DFT results

Within r2SCAN meta-GGA, LaVTaO6 (P312) (remark: another spin order may be lower) is found to have a M$_{tot}$ per f.u. of 1.00 Bohr magnetons.
Tl$_2$MnSiTe$_4$ (I$\bar{4}$2m) was studied in WC, where its M$_{tot}$ per f.u. equals 0.00 Bohr magnetons.
Within revTPSS, CuSbTe (P3m1) is found to have a M$_{tot}$ per f.u. of 0.00 Bohr magnetons.
KBa$_2$AsO (Pnma) was studied in r2SCAN+rVV10, where its M$_{tot}$ per f.u. equals 0.00 Bohr magnetons.
Within LAK, Zn4KP3 (R-3m) is found to have a M$_{tot}$ per f.u. of 0.00 Bohr magnetons.
YMgPO$_2$N$_2$ (Pnma) was studied in r2SCAN meta-GGA, where its M$_{tot}$ per f.u. equals 0.00 Bohr magnetons.
Within r2SCAN meta-GGA, LuCo$_4$Ge$_2$ (P4$_2$/mnm) is found to have a M$_{tot}$ per f.u. of 6.06 Bohr magnetons.
sodium tetrachloroindate (NaInCl$_4$) (C2/m) was studied in r2SCAN+rVV10, where its M$_{tot}$ per f.u. equals 0.00 Bohr magnetons.
MgCoO$_2$ (Pmn2$_1$) was studied in AM05 (remark: another spin order may be lower), where its M$_{tot}$ per f.u. equals 3.0 Bohr magnetons.
Within DFT-LDA, Co$_4$Ni$_3$Cu (Pmmm) (remark: another spin order may be lower) is found to have a M$_{tot}$ per f.u. of 8.27 Bohr magnetons.
Within r2SCAN meta-GGA, Na4CrFe3O8 (P-1) (remark: another spin order may be lower) is found to have a M$_{tot}$ per f.u. of 2.00 Bohr magnetons.
Zr$_2$MnCo$_6$Sn$_3$ (Immm) was studied in DFT (PBEsol) (remark: another spin order may be lower), where its M$_{tot}$ per f.u. equals 8.98 Bohr magnetons.
Within r2SCAN+rVV10, Na$_3$MgSbTe (P4/nmm) is found to have a M$_{tot}$ per f.u. of 0.00 Bohr magnetons.
KB$_5$O$_6$(OH)$_4$·2H$_2$O (Aea2) was studied in r2SCAN+rVV10, where its M$_{tot}$ per f.u. equals 0.00 Bohr magnetons.
Mn$_4$PSb$_3$ (Pm) was studied in DFT (PBEsol) (remark: another spin order may be lower), where its M$_{tot}$ per f.u. equals 7.62 Bohr magnetons.
MnRhBi$_3$ (Cmmm) was studied in DFT-LDA (remark: other calculations of this phase find no net moment), where its M$_{tot}$ per f.u. equals 4.02 Bohr magnetons.
Within r2SCAN meta-GGA, Zr$_2$O (P312) is found to have a M$_{tot}$ per f.u. of 0.00 Bohr magnetons.
BiGaTeO$_6$ (P312) was studied in r2SCAN+rVV10, where its M$_{tot}$ per f.u. equals 0.00 Bohr magnetons.
Within HSE06 hybrid DFT, Fe3Al (Fm-3m) (remark: doubtful: the cells may be in different spin or electronic states, so their differences needn't come from the stated change) is found to have a M$_{tot}$ per f.u. of 8.10 Bohr magnetons.
YPd2In (Fm-3m) was studied in DFT (PBEsol), where its M$_{tot}$ per f.u. equals 0.00 Bohr magnetons.
Ca$_2$ZnGeO$_5$ (Pnma) was studied in DFT (PBEsol), where its M$_{tot}$ per f.u. equals 0.00 Bohr magnetons.
Within r2SCAN meta-GGA, Li3BeZn2As3 (Imm2) is found to have a M$_{tot}$ per f.u. of 0.00 Bohr magnetons.
NaB3C2N2 (Pm) was studied in r2SCAN+rVV10, where its M$_{tot}$ per f.u. equals 0.00 Bohr magnetons.
CNSeI (Cmc21) was studied in r2SCAN+D4, where its M$_{tot}$ per f.u. equals 0.00 Bohr magnetons.